Computed values

According to r2SCAN+rVV10 shifted to the HSE06 gap, C9H7IN2O [P-1] has a principal refractive index at 589 nm (44° from b) of 1.57, a n (λ = 589 nm, E at 54° to a) of 2.02 and a n at 589 nm along the indicatrix axis 37° from the crystallographic c axis of 2.13.
According to r2SCAN with HSE06 band edges, an interstitial H atom in orthorhombic ZnSiN2 [#33] (under the most favorable growth conditions for the defect) has a charge-state +1 formation energy (EF at the VB maximum) of -0.58 eV and a charge-state -1 formation energy (EF at the VB maximum) of 6.41 eV.
According to r2SCAN, HfCuKSe2S [#63] (at T = 300 K) has a median MFP of heat-carrying phonons of 15 nm, a median vg (heat carriers) of 2.2 km s⁻¹ and a median lifetime of the phonons responsible for heat conduction of 7.3 ps.
According to r2SCAN+U, TiFe2O5 [#15] has an effective mass of electrons of 3.90 m_e.
At the PBEsol+DMFT level, the Co3Sc2Si (10-10) surface [#194] (4.3 Å thick film) shows a highest long-lived on-site d-electron moment in the paramagnetic (PM) phase of 0.720 μ_B, a highest instantaneous on-site magnetic moment of the d electrons of 1.488 μ_B and a QP mass enhancement of 1.791.
According to PBEsol, 1T-CrTe2 has a heat of formation of -0.1 eV atom⁻¹.
According to r2SCAN, RuLa2Si3 [#69] has a lanthanum 5d density of states at the Fermi energy per eV per lanthanum atom of 0.64, a lanthanum 4f density of states at the Fermi energy per eV per lanthanum atom of 0.094, a ruthenium 4d density of states at the Fermi energy per eV per ruthenium atom of 1.17 and a silicon 3p density of states at the Fermi energy per eV per silicon atom of 0.43.
According to r2SCAN+rVV10, Tl2PoBr6 [#14] has an E_hull of 0.0 meV/atom, a cohesive energy of 2.55 eV atom⁻¹, a density of 6.03 g cm⁻³ and a SOC-corrected formation energy of -0.674 eV atom⁻¹.
At the r2SCAN+rVV10 level, Pb2KI5 [#140] shows a gravimetric heat capacity at constant volume (298 K) of 0.182 J g⁻¹ K⁻¹.
At the HSE06 level, Nb3WSe4Te4 [#156] shows a calculated energy band gap of 0.0 eV.
At the r2SCAN+rVV10 level, SnRbI2Br [#11] shows a n(Rb 4p) per atom summed over filled states of 6.0, a normalized first moment of the occupied Rb 4p projected density of states about the VBM of -10.36 eV, a n(Sn 5s) per atom summed over filled states of 1.9, a normalized first moment of the occupied Sn 5s projected density of states about the VBM of -5.25 eV, a n(Sn 5p) per atom summed over filled states of 1.7 and a n(I 5p) per atom summed over filled states of 5.4.
At the r2SCAN level, Ga2O3 [#194] shows a mean Bader effective charge QB of Ga of 1.99 e and a mean Bader effective charge QB of O of -1.33 e.
According to PBEsol, Mo2SiGe3 [#38] has a lowest Γ-point phonon frequency excluding acoustic modes (imaginary reported as negative) of 146.2 cm-1, an electron-phonon coupling parameter of 0.108 and an electron MFP at 300 K of 20.76 nm.
According to r2SCAN+rVV10, the InKO2 (10-14) surface [#166] has a surface energy γ of 0.8 J/m^2.
At the r2SCAN+U level, MnZnSrF6 [#149] shows a Vzz(Sr) of -1.74 ×10²¹ V/m², an asymmetry parameter η of the Sr EFG tensor of 0.00, a size of the Sr NMR quadrupolar coupling CQ of 12.8 MHz, a highest NQR transition frequency for Sr of 2.13 MHz, a Vzz(Zn) of 0.62 ×10²¹ V/m² and an asymmetry parameter η of the Zn EFG tensor of 0.00.
At the r2SCAN level, BiYCaSrO6 [#16] shows a n(Y 4d) per atom summed over filled states of 1.3, a normalized first moment of the occupied Y 4d projected density of states about the VBM of -2.05 eV, a n(Bi 6s) per atom summed over filled states of 0.9, a normalized first moment of the occupied Bi 6s projected density of states about the VBM of -8.05 eV, a n(Bi 6p) per atom summed over filled states of 1.1 and a normalized first moment of the occupied Bi 6p projected density of states about the VBM of -3.51 eV.